r²SCAN gives monoclinic scandium titanium phosphide Sc<sub>5</sub>TiP<sub>6</sub> (C2/m, No. 12) a Sc 3d orbital occupancy per atom of 1.8, a Ti 3d orbital occupancy per atom of 2.7, a centroid of the occupied Ti 3d PDOS (E<sub>F</sub> = 0) of -2.90 eV, a P 3p orbital occupancy per atom of 4.0 and a centroid of the occupied P 3p PDOS (E<sub>F</sub> = 0) of -3.11 eV. r²SCAN predicts that monoclinic RbHSO<sub>4</sub> (P2<sub>1</sub>/c, No. 14) has a Rb 4p orbital occupancy per atom of 6.0, a normalized first moment of the occupied Rb 4p projected density of states about the VBM of -7.96 eV, a H 1s orbital occupancy per atom of 0.4, a normalized first moment of the occupied H 1s projected density of states about the VBM of -8.40 eV, a S 3p orbital occupancy per atom of 1.3 and a normalized first moment of the occupied S 3p projected density of states about the VBM of -5.93 eV. r²SCAN gives orthorhombic BaAuSn<sub>2</sub> intermetallic (Cmcm, No. 63) a Ba 5p orbital occupancy per atom of 6.0, a centroid of the occupied Ba 5p PDOS (E<sub>F</sub> = 0) of -14.41 eV, an Au 5d orbital occupancy per atom of 9.6, a centroid of the occupied Au 5d PDOS (E<sub>F</sub> = 0) of -5.33 eV, a Sn 5s orbital occupancy per atom of 1.7 and a centroid of the occupied Sn 5s PDOS (E<sub>F</sub> = 0) of -7.36 eV. r2SCAN+rVV10 predicts that C2H6KNO4S2 (P21/c) has a K 3p orbital occupancy per atom of 6.0, a normalized first moment of the occupied K 3p projected density of states about the VBM of -11.01 eV, a C 2p orbital occupancy per atom of 3.4, a normalized first moment of the occupied C 2p projected density of states about the VBM of -4.42 eV, an O 2p orbital occupancy per atom of 4.9 and a normalized first moment of the occupied O 2p projected density of states about the VBM of -2.74 eV. r²SCAN gives orthorhombic Ti<sub>6</sub>IrAl intermetallic (Amm2, No. 38) a Ti 3d orbital occupancy per atom of 2.9, a centroid of the occupied Ti 3d PDOS (E<sub>F</sub> = 0) of -1.45 eV, an Ir 5d orbital occupancy per atom of 7.9, a centroid of the occupied Ir 5d PDOS (E<sub>F</sub> = 0) of -3.40 eV, an Al 3p orbital occupancy per atom of 2.7 and a centroid of the occupied Al 3p PDOS (E<sub>F</sub> = 0) of -2.53 eV. r2SCAN+rVV10 gives orthorhombic Ba<sub>3</sub>GeO (Imma, No. 74) an O 2p orbital occupancy per atom of 5.3 and a normalized first moment of the occupied O 2p projected density of states about the VBM of -3.76 eV. r2SCAN+rVV10 gives tetragonal Sr<sub>2</sub>Pd<sub>4</sub>AuBi<sub>3</sub> intermetallic (P-4m2, No. 115) a Pd 4d orbital occupancy per atom of 9.4, a centroid of the occupied Pd 4d PDOS (E<sub>F</sub> = 0) of -2.98 eV, an Au 5d orbital occupancy per atom of 9.8, a centroid of the occupied Au 5d PDOS (E<sub>F</sub> = 0) of -4.14 eV, a Bi 6s orbital occupancy per atom of 1.7 and a centroid of the occupied Bi 6s PDOS (E<sub>F</sub> = 0) of -11.40 eV. r²SCAN predicts that hexagonal Zr<sub>6</sub>BP<sub>2</sub> (P-62m, No. 189) has a Zr 4d orbital occupancy per atom of 3.1, a centroid of the occupied Zr 4d PDOS (E<sub>F</sub> = 0) of -1.90 eV, a B 2p orbital occupancy per atom of 2.6, a centroid of the occupied B 2p PDOS (E<sub>F</sub> = 0) of -2.28 eV, a P 3p orbital occupancy per atom of 3.8 and a centroid of the occupied P 3p PDOS (E<sub>F</sub> = 0) of -3.97 eV. r²SCAN predicts that monoclinic La<sub>6</sub>CoAg<sub>2</sub> intermetallic (P2<sub>1</sub>/c, No. 14) has a La 5d orbital occupancy per atom of 2.2, a centroid of the occupied La 5d PDOS (E<sub>F</sub> = 0) of -1.32 eV, a La 4f orbital occupancy per atom of 0.1, a centroid of the occupied La 4f PDOS (E<sub>F</sub> = 0) of -1.25 eV, a Co 3d orbital occupancy per atom of 7.9 and a centroid of the occupied Co 3d PDOS (E<sub>F</sub> = 0) of -2.10 eV. r²SCAN predicts that EuNiAl9 (P63/mmc) has a Eu 5d orbital occupancy per atom of 1.7, a centroid of the occupied Eu 5d PDOS (E<sub>F</sub> = 0) of -3.05 eV, a Eu 4f orbital occupancy per atom of 6.9, a centroid of the occupied Eu 4f PDOS (E<sub>F</sub> = 0) of -0.56 eV, a Ni 3d orbital occupancy per atom of 8.9 and a centroid of the occupied Ni 3d PDOS (E<sub>F</sub> = 0) of -3.07 eV. r²SCAN gives hexagonal Gd<sub>3</sub>Mg<sub>3</sub>Hg<sub>2</sub>Zn intermetallic (P-62m, No. 189) a Gd 5d orbital occupancy per atom of 2.6, a centroid of the occupied Gd 5d PDOS (E<sub>F</sub> = 0) of -1.66 eV, a Gd 4f orbital occupancy per atom of 7.0, a centroid of the occupied Gd 4f PDOS (E<sub>F</sub> = 0) of -5.81 eV, a Hg 5d orbital occupancy per atom of 9.8 and a centroid of the occupied Hg 5d PDOS (E<sub>F</sub> = 0) of -7.81 eV. r²SCAN predicts that rhombohedral magnesium titanium carbide Mg<sub>2</sub>Ti<sub>5</sub>C<sub>3</sub> (R-3m, No. 166) has a Ti 3d orbital occupancy per atom of 2.8, a centroid of the occupied Ti 3d PDOS (E<sub>F</sub> = 0) of -2.19 eV, a C 2p orbital occupancy per atom of 3.4 and a centroid of the occupied C 2p PDOS (E<sub>F</sub> = 0) of -3.38 eV. r²SCAN predicts that monoclinic palladium zinc phosphide Pd<sub>8</sub>ZnP<sub>2</sub> (C2/m, No. 12) has a Pd 4d orbital occupancy per atom of 9.3, a centroid of the occupied Pd 4d PDOS (E<sub>F</sub> = 0) of -3.09 eV, a Zn 3d orbital occupancy per atom of 10, a centroid of the occupied Zn 3d PDOS (E<sub>F</sub> = 0) of -7.03 eV, a P 3p orbital occupancy per atom of 3.4 and a centroid of the occupied P 3p PDOS (E<sub>F</sub> = 0) of -5.56 eV. r²SCAN gives orthorhombic Ba<sub>3</sub>Zn<sub>2</sub>In<sub>3</sub> intermetallic (Cmcm, No. 63) a Ba 5p orbital occupancy per atom of 6.0, a centroid of the occupied Ba 5p PDOS (E<sub>F</sub> = 0) of -13.96 eV, a Zn 3d orbital occupancy per atom of 10, a centroid of the occupied Zn 3d PDOS (E<sub>F</sub> = 0) of -7.16 eV, an In 5s orbital occupancy per atom of 1.6 and a centroid of the occupied In 5s PDOS (E<sub>F</sub> = 0) of -5.17 eV. r²SCAN predicts that tetragonal lanthanum magnesium nickel arsenide La<sub>2</sub>MgNi<sub>4</sub>As<sub>3</sub> (P-4m2, No. 115) has an As 4s orbital occupancy per atom of 1.5, a centroid of the occupied As 4s PDOS (E<sub>F</sub> = 0) of -11.71 eV, an As 4p orbital occupancy per atom of 3.9 and a centroid of the occupied As 4p PDOS (E<sub>F</sub> = 0) of -4.04 eV. r²SCAN gives hexagonal Zr<sub>4</sub>SnC<sub>2</sub>Te (P-6m2, No. 187) a Zr 4d orbital occupancy per atom of 3.0, a Sn 5s orbital occupancy per atom of 1.5, a centroid of the occupied Sn 5s PDOS (E<sub>F</sub> = 0) of -7.53 eV, a Sn 5p orbital occupancy per atom of 2.8, a centroid of the occupied Sn 5p PDOS (E<sub>F</sub> = 0) of -2.73 eV and a C 2p orbital occupancy per atom of 3.3. r2SCAN+rVV10 predicts that monoclinic GeTe<sub>2</sub> (C2/c, No. 15) has a Ge 4s orbital occupancy per atom of 1.4, a centroid of the occupied Ge 4s PDOS (E<sub>F</sub> = 0) of -9.11 eV, a Ge 4p orbital occupancy per atom of 2.4, a Te 5s orbital occupancy per atom of 1.8, a centroid of the occupied Te 5s PDOS (E<sub>F</sub> = 0) of -10.63 eV and a Te 5p orbital occupancy per atom of 4.2. r²SCAN gives InAsO4 (Pnma) an As 4p orbital occupancy per atom of 1.2, a normalized first moment of the occupied As 4p projected density of states about the VBM of -4.34 eV, an O 2p orbital occupancy per atom of 4.9 and a normalized first moment of the occupied O 2p projected density of states about the VBM of -2.12 eV. r²SCAN predicts that orthorhombic potassium lanthanum fluoride KLaF<sub>4</sub> (Pnma, No. 62) has a F 2p orbital occupancy per atom of 5.6 and a normalized first moment of the occupied F 2p projected density of states about the VBM of -1.01 eV. r2SCAN+U gives YAgNiF6 (P-31c) an Ag 4d orbital occupancy per atom of 10, a normalized first moment of the occupied Ag 4d projected density of states about the VBM of -0.58 eV, an Y 4d orbital occupancy per atom of 0.9, a normalized first moment of the occupied Y 4d projected density of states about the VBM of -4.72 eV, a Ni 3d orbital occupancy per atom of 8.1 and a normalized first moment of the occupied Ni 3d projected density of states about the VBM of -2.85 eV. r2SCAN+rVV10 predicts that tetragonal NaReO<sub>2</sub>F<sub>4</sub> (P-42<sub>1</sub>m, No. 113) has a Re 5d orbital occupancy per atom of 3.7, a normalized first moment of the occupied Re 5d projected density of states about the VBM of -4.44 eV, an O 2p orbital occupancy per atom of 4.4, a normalized first moment of the occupied O 2p projected density of states about the VBM of -1.74 eV, a F 2p orbital occupancy per atom of 5.6 and a normalized first moment of the occupied F 2p projected density of states about the VBM of -2.40 eV. r2SCAN+U gives Tutton salt Rb<sub>2</sub>Ni(SeO<sub>4</sub>)<sub>2</sub>·6H<sub>2</sub>O a Rb 4p orbital occupancy per atom of 6.0, a normalized first moment of the occupied Rb 4p projected density of states about the VBM of -8.45 eV, a Ni 3d orbital occupancy per atom of 8.2, a normalized first moment of the occupied Ni 3d projected density of states about the VBM of -1.74 eV, a H 1s orbital occupancy per atom of 0.4 and a normalized first moment of the occupied H 1s projected density of states about the VBM of -6.95 eV. r²SCAN predicts that tetragonal BaCa<sub>5</sub> intermetallic (P4/mmm, No. 123) has a Ba 5p orbital occupancy per atom of 6.0 and a centroid of the occupied Ba 5p PDOS (E<sub>F</sub> = 0) of -14.50 eV. r²SCAN predicts that Cu3PSe4 (Pmn21) has a Cu 3d orbital occupancy per atom of 9.8, a normalized first moment of the occupied Cu 3d projected density of states about the VBM of -2.33 eV, a P 3p orbital occupancy per atom of 3.0, a Se 4p orbital occupancy per atom of 4.6 and a normalized first moment of the occupied Se 4p projected density of states about the VBM of -4.17 eV. r²SCAN predicts that monoclinic Zr<sub>2</sub>TiNiPd<sub>3</sub>As<sub>4</sub> (Pm, No. 6) has a Zr 4d orbital occupancy per atom of 3.1, a centroid of the occupied Zr 4d PDOS (E<sub>F</sub> = 0) of -2.98 eV, a Ti 3d orbital occupancy per atom of 2.9, a centroid of the occupied Ti 3d PDOS (E<sub>F</sub> = 0) of -2.20 eV, a Ni 3d orbital occupancy per atom of 8.9 and a centroid of the occupied Ni 3d PDOS (E<sub>F</sub> = 0) of -2.05 eV. r²SCAN gives tetragonal Ti<sub>5</sub>NbSn<sub>2</sub> intermetallic (I4/mmm, No. 139) a Ti 3d orbital occupancy per atom of 2.9, a centroid of the occupied Ti 3d PDOS (E<sub>F</sub> = 0) of -1.21 eV, a Nb 4d orbital occupancy per atom of 4.5, a centroid of the occupied Nb 4d PDOS (E<sub>F</sub> = 0) of -1.34 eV, a Sn 5s orbital occupancy per atom of 1.4 and a centroid of the occupied Sn 5s PDOS (E<sub>F</sub> = 0) of -8.02 eV. r2SCAN+U predicts that monoclinic barium iron tantalum oxide Ba<sub>3</sub>FeTa<sub>2</sub>O<sub>9</sub> (C2/m, No. 12) has a Ba 5p orbital occupancy per atom of 5.9, a normalized first moment of the occupied Ba 5p projected density of states about the VBM of -12.15 eV, a Fe 3d orbital occupancy per atom of 6.1, a normalized first moment of the occupied Fe 3d projected density of states about the VBM of -3.54 eV, a Ta 5d orbital occupancy per atom of 2.4 and a normalized first moment of the occupied Ta 5d projected density of states about the VBM of -5.06 eV. r²SCAN gives tetragonal ScZr<sub>4</sub>In<sub>5</sub> intermetallic (P4/mmm, No. 123) an In 5p orbital occupancy per atom of 2.3 and a centroid of the occupied In 5p PDOS (E<sub>F</sub> = 0) of -2.73 eV. r2SCAN+rVV10 gives orthorhombic Rb<sub>4</sub>HCl<sub>3</sub> (Cmmm, No. 65) a Rb 4p orbital occupancy per atom of 6.0, a normalized first moment of the occupied Rb 4p projected density of states about the VBM of -10.26 eV, a H 1s orbital occupancy per atom of 1.6, a normalized first moment of the occupied H 1s projected density of states about the VBM of -0.12 eV, a Cl 3p orbital occupancy per atom of 5.8 and a normalized first moment of the occupied Cl 3p projected density of states about the VBM of -2.46 eV. r²SCAN gives tetragonal tungsten chromium silicide WCrSi<sub>2</sub> (P4mm, No. 99) a W 5d orbital occupancy per atom of 5.2, a centroid of the occupied W 5d PDOS (E<sub>F</sub> = 0) of -3.10 eV, a Cr 3d orbital occupancy per atom of 5.4, a centroid of the occupied Cr 3d PDOS (E<sub>F</sub> = 0) of -2.22 eV, a Si 3p orbital occupancy per atom of 2.7 and a centroid of the occupied Si 3p PDOS (E<sub>F</sub> = 0) of -4.82 eV. r²SCAN gives trigonal BaGaGeH (P3m1, No. 156) a Ba 5p orbital occupancy per atom of 6.0, a normalized first moment of the occupied Ba 5p projected density of states about the VBM of -13.28 eV, a Ga 4s orbital occupancy per atom of 1.1, a normalized first moment of the occupied Ga 4s projected density of states about the VBM of -6.87 eV, a Ga 4p orbital occupancy per atom of 2.2 and a normalized first moment of the occupied Ga 4p projected density of states about the VBM of -3.59 eV. r²SCAN gives triclinic Fe<sub>4</sub>CoNi<sub>7</sub> intermetallic (P-1, No. 2) a Fe 3d orbital occupancy per atom of 6.7, a centroid of the occupied Fe 3d PDOS (E<sub>F</sub> = 0) of -3.30 eV, a Co 3d orbital occupancy per atom of 7.7, a centroid of the occupied Co 3d PDOS (E<sub>F</sub> = 0) of -2.88 eV, a Ni 3d orbital occupancy per atom of 8.8 and a centroid of the occupied Ni 3d PDOS (E<sub>F</sub> = 0) of -2.38 eV.